DFT results

crystal & space group & functional & result \\
\hline
tetragonal RbKCa$_2$As$_2$ & P4mm, #99 & DFT (r2SCAN) & unit-cell volume (6 atoms) 205.9 Å³ \\
hexagonal BeB$_2$N$_2$ & P6$_3$/mmc, #194 & DFT (r2SCAN) & unit-cell volume (10 atoms) 70.60 Å³ \\
monoclinic LuI$_3$O$_9$ & P2$_1$/c, #14 & DFT (r2SCAN) & unit-cell volume 790.7 Å³; number of atoms in the cell 52 \\
tetragonal TaCu$_5$ & P4/mmm, #123 & OFR2 & unit-cell volume 74.78 Å³; number of atoms in the cell 6 \\
trigonal Sc$_2$VN$_3$ & P$\bar{3}$m1, #164 & PET-MAD-S 1.6 (machine-learned potential) & unit-cell volume (Z = 1) 61.13 Å³; volume per atom 10.19 Å³ \\
BeTe & F-43m & DFT (PBEsol) & unit-cell volume (8 atoms) 176.3 Å³ \\
CrTe3Se8 & P-3m1 & rev-vdW-DF2 & unit-cell volume 303.0 Å³; number of atoms in the cell 12 \\
monoclinic Tl$_3$Cu$_5$O$_4$ & C2, #5 & DFT (PBEsol) & unit-cell volume (Z = 2) 416.5 Å³; volume per atom 17.36 Å³ \\